compound  space group  case  theory  remark  result
monoclinic Au2BaGeSe2S2  C2  -  HSE06 hybrid DFT  -  high-frequency dielectric constant ε∞ 6.31; index of refraction 2.51; refractive index anisotropy (Δn) 0.262; optical reflectivity at photon energies below Eg 0.185; electronic polarisability 31.9 Å³ per formula unit
Ag(110) (Fm-3m) on a Li3Sb(110) (Fm-3m) substrate, lattice match 2  -  -  r2SCAN+rVV10 with HSE06 band edges  this method failed a lab check: a barrier's change between two metals on one substrate  barrier height ΦBn 0.474 eV; barrier height ΦBp 0.554 eV
orthorhombic TaZn2N3  Cmc2_1  O_N center, 8b site (0.16, 0.17, 0.38)  HSE06 hybrid DFT  further charges may be stable  transition level (+/−) above Ev 3.32 eV; transition level (+/−) below Ec 0.17 eV
monoclinic Fe4Be3Si3O12Se  P2  -  r2SCAN+U  -  E above hull 0.0 meV per atom; ρ 3.56 g/cm^3